compound, symmetry, theory, result, experiment
hexagonal manganese bismuthide, P6_3/mmc, DFT-r2SCAN, volumetric mass density 8.90 g/cm^3; energy above the convex hull of competing phases 42 meV/atom; cohesive energy (E_coh) 2.76 eV per atom; DOS at the Fermi level 0.27 per eV per atom, "MnBi (hexagonal, P63/mmc): density = 8.8 g/cm³"
Cu, Fm-3m, SCAN, "near-Fermi-level density of states (DOS, window half-width ≈ 0.2 eV) 0.285 states/eV per atom; average electron speed at the Fermi level 11.45 10⁵ m/s", -
cubic Hf1 Nb1 Re1 Ru1, F-43m, DFT-r2SCAN, volumetric mass density 14.03 g/cm^3; energy above the convex hull of competing phases 100 meV/atom; cohesive energy (E_coh) 7.17 eV per atom; DOS at the Fermi level 0.22 per eV per atom, -
rock-salt zirconium(III) nitride, -, DFT-r2SCAN, electron-phonon coupling parameter 0.838; electronic mean free path ℓ at 300 K 4.778 nm, electron–phonon coupling constant = 0.67